Computed values

Formula; Symmetry; Case; Method; Remark; Result; experiment
GaInGe2O7; Imma, #74; -; r2SCAN+D3(BJ); -; "direction-averaged optical dielectric constant 4.334; direction-averaged n(0) 2.082"; -
Al3MnY2; R-3m, #166; -; r2SCAN; -; "electric field gradient V_zz at Al -1.55 ×10²¹ V/m²; EFG asymmetry parameter η at the Al site 0.51; Al quadrupolar coupling magnitude 5.51 MHz; highest-frequency Al NQR line 1.58 MHz"; -
Sn6Sc5Y5; Amm2, #38; -; r2SCAN; -; calculated E_gap with SO coupling 0.00 eV; -
Be6SiO8; Pnma, #62; -; HSE06; -; calculated smallest direct band-gap energy E_g,dir 8.65 eV; -
Rb2CuCr4O14·2H2O; P-1, #2; -; r2SCAN; -; "energy above hull (E_hull) 2 meV per atom; cohesive energy 4.38 eV per atom; density ρ 3.07 g/cm³"; -
ZnCdSe2; R3m, #160; V_Se, site 3a at 0 0 0.62; r2SCAN+rVV10 with HSE06 band edges; -; "E(0/+2) - E_VBM 0.44 eV; E_CBM - E(0/+2) 1.29 eV"; -
SnGaMn; I4mm, #107; -; WC; not the ground state; "electronic DOS in a window of about ±0.2 eV centered on the Fermi energy 0.693 states/eV per atom; Fermi-surface average of v_F 3.320 10⁵ m/s; spin polarisation near the Fermi level -13.32 %; maximum site-projected spin moment 1.642 Bohr magnetons"; -
Cu2CoI4; Fmm2; +1.5% biaxial strain in the (001) plane; HSE06; -; calculated electronic band gap 2.40 eV; -
MnInSn2Se5; Cmc21; -; r2SCAN+rVV10; -; μ_Mn 3.98 Bohr magnetons; -
wurtzite gallium(III) nitride; P63mc, #186; (Si_Ga–Sc_Ga) defect complex; HSE06; -; complex binding energy (Sc_Ga[0] + Si_Ga[+1] → (Sc_Ga–Si_Ga)[+1], > 0 is attractive) 0.09 eV; -
Ga4FeMgO8; Cm, #8; -; r2SCAN+U; -; electron band mass 0.28 m₀; -
Pt9Pd2Ru; P4/mmm, #123; -; r2SCAN; -; "electric field gradient V_zz at Ru 1.13 ×10²¹ V/m²; Ru quadrupolar coupling magnitude 12.5 MHz; highest-frequency Ru NQR line 3.74 MHz; electric field gradient V_zz at Pd -0.66 ×10²¹ V/m²; EFG asymmetry parameter η at the Pd site 0.14"; -
Ni0.25Mn0.75WO4; P2/c; random alloy; r2SCAN+U; -; E_f -2.17 eV per atom; -
Y2TiIr4P3; P-4m2; -; r2SCAN; -; "interband ε_2 at 0.5 eV 28; interband ε_2 at 0.75 eV 28; interband ε_2 at 1 eV 16; interband ε_2 at 1.25 eV 13; interband ε_2 at 1.5 eV 13; interband ε_2 at 2 eV 10"; -
Ga4SbAs3; P-43m; -; r2SCAN+rVV10; -; "density ρ 5.42 g/cm³; decomposition energy ΔE_d (compound minus competing phases) 29 meV per atom; cohesive energy 3.37 eV per atom"; -
In2WO6; P212121; interstitial Be; r2SCAN, against HSE06's band edges; -; depth of the defect's deepest level from the nearer band edge 0.73 eV; -
MnRb2I4; P21/m, #11; -; r2SCAN+U+rVV10; -; net spin moment 0.00 Bohr magnetons per atom; -
Au14CuPt; Amm2, #38; -; r2SCAN; -; D(E_F) with spin-orbit interaction 0.38 per eV per atom; -
Cd3Mg2Te5; Cm, #8; Mn_Cd (site 1 of 3), 1 in 9; PBEsol; -; "net spin magnetisation per cell 5.001 Bohr magnetons; maximum site-projected spin moment 4.167 Bohr magnetons"; -
Cu6SrSb2; P4/mmm, #123; -; r2SCAN; -; "plasma energy ħω_p 4.84 eV; rms electron group velocity at E_F 7.21 ×10⁵ m/s; ρ_0 × λ 16.5 ×10⁻¹⁶ Ω m²; lowest plasma frequency ω_p 3.89 eV; ω_p,max 5.25 eV; product of resistivity and electron mean free path along the most favourable axis 14.3 ×10⁻¹⁶ Ω m²"; -
SrPdAs; P63/mmc; -; r2SCAN; -; "real part ε_1 of the complex permittivity for 633 nm light 3.2; imaginary part of the relative permittivity at 633 nm 11"; -
SiO2 (01-11) [P3221] on Si2CN4 (100) [Aea2]; -; -; r2SCAN+rVV10; -; "interfacial work of separation 2.53 J/m²; shortest film–substrate distance 1.61 Å; interface dipole potential -0.477 eV"; -
V4O3F9; P1; -; r2SCAN+U; -; "⟨V_Bader⟩(V) 7.1 Å3; ⟨V_Bader⟩(O) 15.0 Å3; ⟨V_Bader⟩(F) 14.0 Å3"; -
niobium subcarbide; Pnnm, #58; -; r2SCAN; -; "Nb 4d partial density of states at the Fermi level per eV per Nb atom 0.48; C 2p partial density of states at the Fermi level per eV per C atom 0.079"; -
Ga2InZr; I-4m2, #119; on the lattice of ZrInAl2; r2SCAN; -; bulk resistivity at room temperature 13.7 μΩ·cm; -
Cu8Ni4Ca; I4/mmm, #139; -; r2SCAN; -; "Ca 3d partial density of states at the Fermi level per eV per Ca atom 0.14; Ni 3d partial density of states at the Fermi level per eV per Ni atom 0.93; Cu 3d partial density of states at the Fermi level per eV per Cu atom 0.13"; -
CaPdTeO6; P-31c; -; r2SCAN; -; "4d-projected electron count per Pd site in the occupied bands 7.8; DOS-weighted average of E − E_VBM over occupied Pd 4d states -3.50 eV; 5s-projected electron count per Te site in the occupied bands 0.7; DOS-weighted average of E − E_VBM over occupied Te 5s states -9.42 eV; 5p-projected electron count per Te site in the occupied bands 1.2; DOS-weighted average of E − E_VBM over occupied Te 5p states -5.42 eV"; -
Al2PdTi; P4/mmm, #123; -; r2SCAN; -; "C11 217 GPa; C12 90.8 GPa; C13 122 GPa; C33 177 GPa; C44 114 GPa; C66 80.5 GPa"; -
Hg2AsCl2; C2/m, #12; -; r2SCAN and r2SCAN+rVV10; -; "high-frequency relative permittivity 6.56; vibrational part of the static dielectric constant 12.2; refr. index 2.56; refractive index anisotropy (Δn) 0.223; below-bandgap Fresnel reflectance 0.192; electronic polarisability 19.7 Å³ per formula unit"; -
tricopper silicide; Cmcm, #63; -; r2SCAN; -; E_f -0.06 eV per atom; Cu3Si (phase not stated): formation enthalpy = -13.6 kJ/mol
Ba5Ge3F; I4/mcm, #140; -; r2SCAN; -; "reflectance at 450 nm 39 %; reflectance at 550 nm 45 %; reflectance at 633 nm 46 %; reflectance at 650 nm 46 %"; -
In3ScNa2K2O8; R-3m, #166; -; HSE06; -; calculated electronic band gap 3.99 eV; -